* tetragonal SrAgO2 [P4/mmm]: DFT (r2SCAN) optical dielectric constant (real part, 633 nm) -0.25, ε2 at 633 nm 0.76
* hexagonal SrGaSbO [P63mc]: r2SCAN with spin–orbit coupling spin splitting of the valence band 0.00 meV, spin splitting ΔCB 0.00 meV, k-linear conduction-band spin-splitting coefficient 0.07 eV Å